Within DFT-r2SCAN, LiNb3O8 (space group #63) is found to have a Fröhlich coupling constant α for electrons of 3.12, a stabilisation energy of the electron polaron of 256 meV and an effective LO phonon energy ħω_LO of 79 meV.
Within DFT-r2SCAN, CaSiO3-walstromite is found to have a Fröhlich coupling constant α for electrons of 2.63, a stabilisation energy of the electron polaron of 171 meV, an effective mass of the electron polaron of 0.86 mₑ, a hole polaron coupling constant (Froehlich alpha) of 8.12 and an effective LO phonon energy ħω_LO of 63 meV.
MgHfN2 (space group #141) was studied in DFT-r2SCAN, where its Fröhlich coupling constant α for electrons equals 0.828, its stabilisation energy of the electron polaron equals 68 meV, its effective mass of the electron polaron equals 0.33 mₑ, its hole polaron coupling constant (Froehlich alpha) equals 1.12, its hole polaron stabilization energy equals 92 meV and its hole-polaron mass m_pol equals 0.83 mₑ.
Pb2Sb2O7 (space group #46) was studied in DFT-r2SCAN, where its Fröhlich coupling constant α for electrons equals 2.47, its stabilisation energy of the electron polaron equals 126 meV, its effective mass of the electron polaron equals 1.3 mₑ and its effective LO phonon energy ħω_LO equals 49 meV.
MgSeO4 (space group #62) was studied in DFT-r2SCAN, where its Fröhlich coupling constant α for electrons equals 2.75, its stabilisation energy of the electron polaron equals 162 meV, its effective mass of the electron polaron equals 0.96 mₑ, its hole polaron coupling constant (Froehlich alpha) equals 6.22 and its effective LO phonon energy ħω_LO equals 57 meV.
Within DFT-r2SCAN, spinel MgSc2Se4 is found to have a Fröhlich coupling constant α for electrons of 1.16, a stabilisation energy of the electron polaron of 43 meV, an effective mass of the electron polaron of 0.64 mₑ, a hole polaron coupling constant (Froehlich alpha) of 1.40, a hole polaron stabilization energy of 52 meV and a hole-polaron mass m_pol of 1.1 mₑ.
Within r²SCAN+rVV10 and r²SCAN, CsNdHgSe3 (space group #63) is found to have a Fröhlich coupling constant α for electrons of 1.34, a stabilisation energy of the electron polaron of 26 meV, an effective mass of the electron polaron of 0.34 mₑ, a hole polaron coupling constant (Froehlich alpha) of 2.23, a hole polaron stabilization energy of 44 meV and a hole-polaron mass m_pol of 1.1 mₑ.
Within DFT-r2SCAN, Rb(HF)(H2PO4) (space group #33) is found to have a Fröhlich coupling constant α for electrons of 4.16, a stabilisation energy of the electron polaron of 232 meV, an effective mass of the electron polaron of 1.4 mₑ, a hole polaron coupling constant (Froehlich alpha) of 25.4 and an effective LO phonon energy ħω_LO of 53 meV.